Crystal & Symmetry & Functional & Result \\
\hline
Ga$_{2}$AuCu$_{6}$ & Immm & r2SCAN meta-GGA & Ga 4p electron count per atom (filled states) 2.7; gallium 4p band centre (filled states only, Fermi level at zero) -3.74 eV \\
LaCoSb2 & P4/nmm & r2SCAN meta-GGA & Sb 5s electron count per atom (filled states) 1.6; antimony 5s band centre (filled states only, Fermi level at zero) -9.52 eV; Sb 5p electron count per atom (filled states) 3.5; antimony 5p band centre (filled states only, Fermi level at zero) -2.96 eV \\